DFT results

Q: What does DFT (r2SCAN) give for Al₂MnPu in Cmcm?
A: The shear modulus is 43 GPa and the Young's modulus is 108 GPa.

Q: What does DFT (r2SCAN) give for Rb₂CsBO₃ in Pmmn?
A: The energy above hull is 18 meV/atom, the cohesive energy is 4.44 eV/atom and the density is 4.21 g/cm³.